LDA gives cubic iron (Fe) (space group Fm-3m) (remark: doubtful) a volume of the conventional unit cell (4 atoms) of 38.50 Å³.
r2SCAN+D3(BJ) gives tetragonal AsIn₂Sb (space group P-4m2) a volume of the conventional unit cell of 125.2 Å³ and a number of formula units Z of 1.
r²SCAN gives RuIrNi3Al5 (space group P4mm) a volume of the conventional unit cell (Z = 1) of 124.2 Å³.
r²SCAN predicts that SrPt5P2 (space group Immm) has a volume of the conventional unit cell of 272.8 Å³ and a number of formula units Z of 2.